First-principles data

crystal & symmetry & case & theory & result \\
\hline
MnSr₃N₃ & P6₃/m & (0001) in-plane biaxial strain of +1% & PBEsol+DMFT & largest lasting moment of a d shell in the paramagnet 1.726 μB; largest instantaneous moment of a d shell 2.304 μB; mass enhancement of the quasiparticles 3.028 \\
NiPd₂ & Immm & (001)-oriented surface, slab thickness = 12.2 Å & PBEsol+DMFT & largest lasting moment of a d shell in the paramagnet 0.855 μB; largest instantaneous moment of a d shell 1.056 μB \\
Ni₃Pt₃Co & Imm2 & - & PBEsol+DMFT & largest lasting moment of a d shell in the paramagnet 1.403 μB; largest instantaneous moment of a d shell 1.832 μB; mass enhancement of the quasiparticles 2.374 \\
Rh₃Fe₂Ge & P3̄m1 & - & PBEsol+DMFT & largest lasting moment of a d shell in the paramagnet 2.882 μB; largest instantaneous moment of a d shell 3.028 μB \\